First-principles data

Compound  Theory  Remark  Result
iridium(110)–1L-α-In2Se3 (tetrahedral indium down) interface  r2SCAN+rVV10  the sheet didn't stay whole  work of adhesion W_adh for rigid separation 2.498 J m⁻²; interlayer spacing at the contact 2.03 Å; work function Φ of the contact 4.947 eV
niobium diselenide–1L-PtSe2 interface  r2SCAN+rVV10  -  work of adhesion W_adh for rigid separation 0.303 J m⁻²; interlayer spacing at the contact 3.272 Å; work function Φ of the contact 5.773 eV; VL shift on addition of the two-dimensional layer -0.334 eV
tantalum(110)–1L-GeSe interface  r2SCAN+rVV10  the sheet didn't stay whole  work of adhesion W_adh for rigid separation 4.62 J m⁻²; interlayer spacing at the contact 2.05 Å; work function Φ of the contact 4.96 eV; VL shift on addition of the two-dimensional layer 0.291 eV
titanium ditelluride–1L-GeS interface  r2SCAN+rVV10  -  work of adhesion W_adh for rigid separation 0.312 J m⁻²; interlayer spacing at the contact 3.32 Å; work function Φ of the contact 5.02 eV; VL shift on addition of the two-dimensional layer -0.0483 eV
monolayer WSi2N4 on CoSi2(110)  r2SCAN+rVV10  -  work of adhesion W_adh for rigid separation 0.343 J m⁻²; interlayer spacing at the contact 3.472 Å; work function Φ of the contact 5.056 eV; VL shift on addition of the two-dimensional layer -0.424 eV
monolayer MoTe2 on Ta2Se  r2SCAN+rVV10  -  work of adhesion W_adh for rigid separation 0.356 J m⁻²; interlayer spacing at the contact 3.496 Å; work function Φ of the contact 3.785 eV; VL shift on addition of the two-dimensional layer 0.226 eV
zirconium silicon telluride–1L-MoS2 interface  r2SCAN+rVV10  -  work of adhesion W_adh for rigid separation 0.292 J m⁻²; interlayer spacing at the contact 3.49 Å; work function Φ of the contact 4.89 eV; VL shift on addition of the two-dimensional layer 0.131 eV
niobium nitride (100)–1L-ZrS2 interface  r2SCAN+rVV10  -  work of adhesion W_adh for rigid separation 1.788 J m⁻²; interlayer spacing at the contact 2.555 Å; work function Φ of the contact 3.198 eV; VL shift on addition of the two-dimensional layer 2.004 eV
ruthenium aluminide (110)–1L-InSe interface  r2SCAN+rVV10  the sheet didn't stay whole  work of adhesion W_adh for rigid separation 2.236 J m⁻²; interlayer spacing at the contact 2.227 Å; work function Φ of the contact 4.830 eV; VL shift on addition of the two-dimensional layer 0.333 eV
indium(001)–1L-MoS2 interface  r2SCAN+rVV10  -  work of adhesion W_adh for rigid separation 0.427 J m⁻²; interlayer spacing at the contact 3.10 Å; work function Φ of the contact 4.08 eV; VL shift on addition of the two-dimensional layer 0.517 eV
iridium ditelluride–1L-WSi2N4 interface  r2SCAN+rVV10  -  work of adhesion W_adh for rigid separation 0.288 J m⁻²; interlayer spacing at the contact 3.52 Å; work function Φ of the contact 5.11 eV; VL shift on addition of the two-dimensional layer -0.275 eV
monolayer MoSe2 on ZrN(100)  r2SCAN+rVV10  -  work of adhesion W_adh for rigid separation 1.04 J m⁻²; interlayer spacing at the contact 2.99 Å; work function Φ of the contact 2.21 eV; VL shift on addition of the two-dimensional layer 1.90 eV
ruthenium aluminide (110)–1L-ZrS2 interface  r2SCAN+rVV10  the sheet didn't stay whole  work of adhesion W_adh for rigid separation 2.162 J m⁻²; interlayer spacing at the contact 2.051 Å; work function Φ of the contact 4.839 eV; VL shift on addition of the two-dimensional layer 0.327 eV
nickel(100)–1L-PtSe2 interface  r2SCAN+rVV10  -  work of adhesion W_adh for rigid separation 1.86 J m⁻²; interlayer spacing at the contact 2.06 Å; work function Φ of the contact 5.10 eV; VL shift on addition of the two-dimensional layer -0.0614 eV